{"formula": "TiNi2P2", "sg": "P-3m1", "xc": "r²SCAN", "Fermi-level DOS projected onto Ti 3d orbitals (per eV per Ti atom)": 0.82, "Fermi-level DOS projected onto Ni 3d orbitals (per eV per Ni atom)": 0.58, "Fermi-level DOS projected onto P 3p orbitals (per eV per P atom)": 0.29}
{"formula": "PdPtCuIn", "sg": "Pmmm", "xc": "r²SCAN", "number of electrons in occupied 5s states per In atom": 1.2, "In 5s-band center vs. EF (occupied states) [eV]": -6.44, "number of electrons in occupied 5p states per In atom": 2.1, "In 5p-band center vs. EF (occupied states) [eV]": -4.35}
{"formula": "Pm-3m YZn(110) on I-42d CuBSe2(101), fit 2", "xc": "r2SCAN+rVV10", "minimum distance across the interface d_min [Å]": 2.38, "interface dipole Δ [eV]": -0.715}
{"formula": "AgBiSeS", "sg": "P6_3mc", "xc": "r²SCAN", "ordinary refractive index": 3.805, "index of refraction for c-polarized light": 3.051}
{"formula": "Sr2CaAs2", "sg": "Ibam", "case": "holes in the valence band", "xc": "r2SCAN+SOC", "maximum power factor divided by relaxation time at 300 K [×10¹⁰ W/(m K² s)]": 9.5, "maximum power factor divided by relaxation time at 600 K [×10¹⁰ W/(m K² s)]": 25, "maximum power factor divided by relaxation time at 900 K [×10¹⁰ W/(m K² s)]": 36}
{"formula": "GeSiS4", "sg": "I-4", "case": "S on Si's site", "xc": "HSE06", "double donor level (2+/+) above Ev [eV]": 0.74, "double donor level (2+/+) below Ec [eV]": 2.84, "donor level (+/0) above Ev [eV]": 1.32, "donor level (+/0) below Ec [eV]": 2.26, "acceptor level (0/-) above Ev [eV]": 2.39, "acceptor level (0/-) below Ec [eV]": 1.19}
{"formula": "Tl2Re3Cl18(-211) surface", "sg": "P1", "xc": "r2SCAN+rVV10", "remark": "may be polar", "surface energy per unit area [J/m2]": 0.1}
{"formula": "YPd6In5", "sg": "Cmmm", "xc": "r²SCAN", "imaginary part of the dielectric constant due to interband transitions at 0.5 eV": 60, "imaginary part of the dielectric constant due to interband transitions at 0.75 eV": 41, "imaginary part of the dielectric constant due to interband transitions at 1 eV": 33, "imaginary part of the dielectric constant due to interband transitions at 1.25 eV": 16, "imaginary part of the dielectric constant due to interband transitions at 1.5 eV": 13, "imaginary part of the dielectric constant due to interband transitions at 2 eV": 14}
{"formula": "Al0.66Mg0.22Zr0.12O1.45 glass", "xc": "r2SCAN+rVV10", "remark": "a learned potential made the glass", "harmonic specific heat at 500 K [J/(g K)]": 0.903, "harmonic specific heat at 600 K [J/(g K)]": 0.947}
{"formula": "Cd2Zn4S3Se3", "sg": "P3m1", "case": "+1% biaxial strain in the (10-10) plane", "xc": "r²SCAN", "remark": "without LO-TO splitting", "highest-frequency Γ mode without LO–TO splitting [cm⁻¹]": 319}
{"formula": "LiMgInCl6", "sg": "P-31c", "xc": "r2SCAN+SOC", "valence-band spin splitting [meV]": 0.00, "k-linear spin-splitting coefficient of the valence band [eV Å]": 0.00, "spin-splitting energy ΔE (CB) [meV]": 0.00, "linear spin-splitting coefficient of the conduction band [eV Å]": 0.00}
{"formula": "La3PdAg3", "sg": "Imm2", "xc": "r²SCAN", "electric field gradient Vzz at Pd [×10²¹ V/m²]": -10.8, "asymmetry parameter of the electric field gradient at Pd": 0.93, "abs(CQ) for Pd [MHz]": 172, "highest Pd NQR frequency [MHz]": 46.1}